DFT results

formula, symmetry, system, method, remark, result
4H-CSi, "P6₃mc, No. 186", silicon vacancy defect complexed with substitutional titanium on the silicon site, HSE06, Ti_Si–v_Si(0) can rearrange into a lower defect; Ti_Si–v_Si can rearrange into a lower defect; v_Si can rearrange into a lower defect, binding energy (positive if they attract) (Ti_Si(0) + v_Si(0) → Ti_Si–v_Si(0)) -0.04 eV
tetragonal Al₂BiP, "I4̄2d, No. 122", -, B1WC, -, calculated smallest direct gap 1.575 eV
hexagonal Mn₂O₈V₃, "P6₃mc, No. 186", temperature: 300, Boltzmann equation in r2SCAN+rVV10, without scattering by spins, mean lattice thermal conductivity in r2SCAN with dispersion forces at 300 K 5.6 W/(m K); lattice thermal conductivity in its worst direction at 300 K by the Boltzmann equation in r2SCAN 4.93 W/(m K); ratio of the best direction's lattice thermal conductivity to the worst's at 300 K by the Boltzmann equation in r2SCAN 1.21
monoclinic BiInSe₂, "C2/m, No. 12", -, r2SCAN+rVV10, -, mean Bader charge (Bi) 0.43 e; mean Bader charge (In) 1.24 e; mean Bader charge (Se) -0.83 e
hexagonal Ag₂Ba, "P6/mmm, No. 191", -, PET-OMAD-S (machine-learned potential), -, formation energy -0.21 eV per atom
orthorhombic Ca₂Se₄Si, "Pnma, No. 62", substitutional phosphorus on the silicon site, r2SCAN+rVV10 with HSE06 band edges, -, transition level above valence band (+1/0) 1.96 eV; transition level below conduction band (+1/0) 1.49 eV; transition level above valence band (0/-1) 2.26 eV; transition level below conduction band (0/-1) 1.20 eV
Cu2PdAuO4, Pnnm, -, r2SCAN, -, density 8.44 g/cm³; energy above competing phases 73 meV/atom; cohesive energy 3.86 eV/atom; states at Fermi level 0.10 per eV per atom
hexagonal HLaPo, "P6̄m2, No. 187", polonium interstitial, HSE06, further charges may be stable, transition level above valence band (0/-1) 1.71 eV; transition level below conduction band (0/-1) 0.52 eV
orthorhombic In₂Ti₃Zn₂, "Cmmm, No. 65", -, r2SCAN, -, "electrons per atom (filled shells, Ti 3d) 3.0; band centre from the Fermi level (filled shells, Ti 3d) -1.48 eV; electrons per atom (filled shells, Zn 3d) 9.9; band centre from the Fermi level (filled shells, Zn 3d) -7.44 eV; electrons per atom (filled shells, In 5s) 1.1; band centre from the Fermi level (filled shells, In 5s) -6.43 eV"
orthorhombic Fe₁₃Ir₃, "Amm2, No. 38", -, r2SCAN, -, volume 12.4 Å³ per atom
gupeiite (Fe₃Si), -, -, r2SCAN, -, lowest optical phonon at the zone centre (negative if imaginary) 242.6 cm⁻¹
triclinic InSe₃, "P1, No. 1", -, r2SCAN, -, mean electronic permittivity 8.10; mean static permittivity 12.0; mean polar phonon 14 meV; mean phonon 16 meV
rhombohedral Mo₉Rb₂S₁₁, "R3̄c, No. 167", -, r2SCAN, -, colour CIELAB (L*) 67; colour CIELAB (a*) -4; colour CIELAB (b*) 0.00; colour CIELAB (C*) 4
NaSc2F7, Cmmm, -, r2SCAN, -, mean electron effective mass 3.00 electron masses
VMn5C2, P21/m, "double counting: fixed, bands: pbesol, kelvin: 600", "PBEsol+DMFT at 600 K with a fixed double counting, paramagnetic", -, "paramagnet's gap by DMFT 0.0 eV; mass enhancement by DMFT 2.19; electronic heat capacity coefficient γ by DMFT, per formula unit 52.1 mJ/(mol K²); paramagnet's largest lasting local moment along one axis by DMFT 1.16 μB; largest instantaneous local moment along one axis by DMFT 2.39 μB"
monoclinic CO₃Rb, "C2/c, No. 15", -, r2SCAN, -, mean electron effective mass 5.80 electron masses